Simulation summary

With CHGNet 0.3.0+D3(BJ) (machine-learned potential), we obtain for CoO2Se2Sr2Zn [P3m1] (uniaxial strain ε = -1% along [11-20]) (remark: not the ground state) a min. optical phonon freq. at Γ (imag. as negative) of 51.36 cm^-1.
With GFN1-xTB (tight binding), we obtain for CdPb6Te7 [I4/mmm] a min. optical phonon freq. at Γ (imag. as negative) of 15.44 cm^-1.
Calculations on Cr2Fe [Fmmm] with PET-OMat-S (machine-learned potential) yield a min. optical phonon freq. at Γ (imag. as negative) of 138.5 cm^-1.
Calculations on KRbH2F4 [I422] with HSE yield a min. optical phonon freq. at Γ (imag. as negative) of 77.74 cm^-1.
With HSE, we obtain for MgZnTe2 [I-42d] a min. optical phonon freq. at Γ (imag. as negative) of 57.33 cm^-1.
With PET-MAD-S 1.6+D3(BJ) (machine-learned potential), we obtain for In5AsSb4 [Cm] a min. optical phonon freq. at Γ (imag. as negative) of 41.26 cm^-1.
Calculations on PbTe2 [I4/mcm] with MACE-MPA-0 (machine-learned potential) yield a min. optical phonon freq. at Γ (imag. as negative) of -31.39 cm^-1.
With GGA-PBEsol, we obtain for MnTi3 [Immm] (under 4.5 GPa) a min. optical phonon freq. at Γ (imag. as negative) of 104.3 cm^-1.
Calculations on AgAl2Ta [P4/mmm] with GGA-PBEsol yield a min. optical phonon freq. at Γ (imag. as negative) of 67.24 cm^-1.
Calculations on Bi3InS6 [R3m] (ε_biax = +4.5% in the (0001) plane) with rVV10 yield a min. optical phonon freq. at Γ (imag. as negative) of 18.32 cm^-1.
With GGA-PBEsol, we obtain for Ta2NbAsB2 [Amm2] (on the lattice of Ta2NbAsP2) a min. optical phonon freq. at Γ (imag. as negative) of 77.99 cm^-1.
With PET-OMAD-S (machine-learned potential), we obtain for Al4As2BiN [I-4] a min. optical phonon freq. at Γ (imag. as negative) of 82.29 cm^-1.
With PET-OMAD-S (machine-learned potential), we obtain for InSc2Zn [Cmcm] a min. optical phonon freq. at Γ (imag. as negative) of 52.23 cm^-1.
With r²SCAN, we obtain for 3R β-CuCNS [R3m] (+2% uniaxial strain along [11-20]) a min. optical phonon freq. at Γ (imag. as negative) of 117.1 cm^-1, an average high-frequency dielectric constant of 4.565 and a long-wavelength refractive index n∞ averaged over polarisation directions of 2.136.
With GGA-PBEsol, we obtain for BaLaSi2Zn2 [P-3m1] a min. optical phonon freq. at Γ (imag. as negative) of 72.69 cm^-1, a phonon resistivity ρph perpendicular to c at T = 300 K of 59.59 μΩ cm, a phonon-limited resistivity along the c axis at 300 K of 205.9 μΩ cm, a total EPC strength λ of 0.482 and an electron mean free path λ (300 K) of 3.009 nm.
Calculations on AgAl4Mg [C2/m] (ε_biax = +0.8% in the (001) plane) with EAM (force field) yield a min. optical phonon freq. at Γ (imag. as negative) of 73.13 cm^-1.